Simulation summary

| Formula | Space group | Case | experiment | Theory | Result |
|---|---|---|---|---|---|
| 2-MnP4 | P-1 | - | - | r2SCAN+D4 | formation enthalpy -0.39 eV per atom |
| hexagonal delafossite CuScO2 | - | 300 K | - | r²SCAN | median MFP of heat-carrying phonons 96 nm; median heat-carrier speed 4.0 km s⁻¹; median τ_ph (heat carriers) 26 ps |
| Cs2TiTeSe2 | Cmcm, #63 | - | - | r2SCAN with spin–orbit coupling | spin-orbit-induced spin splitting in the valence band 0.00 meV; VB spin-splitting coefficient α 0.00 eV Å; conduction band spin-splitting energy 0.00 meV; spin-splitting coefficient α_CB 0.00 eV Å |
| CaBe2P2 | P-3m1, #164 | - | - | r2SCAN shifted to the HSE06 gap | n(0) 2.90; optical permittivity ε_opt 8.38; real refractive index (589 nm) 3.21; long-wavelength Δn 0.125; Δn(589 nm) 0.204; optical absorption edge at 1 μm⁻¹ (direct transitions only) 2.56 eV |
| CuAu-I-type MnIr | - | - | - | r²SCAN | net magnetization 0.00 μB per atom |
| SrVI4 | C2/m, #12 | - | - | r2SCAN+U+rVV10 shifted to the HSE06 gap | optical absorption edge at 1 μm⁻¹ (direct transitions only) 3.91 eV; calculated absorption onset relative to the band gap 0.16 eV; optical absorption edge at 10 μm⁻¹ (direct transitions only) 4.92 eV; α_dir(589 nm) 0.00 per μm; ideal solar conversion efficiency of a 0.5 micron thick PV cell without phonon-assisted absorption 0.1 % |
| alpha-quartz SiO2 | P3121 | - | density 2.6 g/cm³ (quartz, 293 K) | r2SCAN+U | volumetric mass density 2.63 g/cm3 |
| TaPdB | Cmcm, #63 | - | - | r²SCAN | B_0 258 GPa |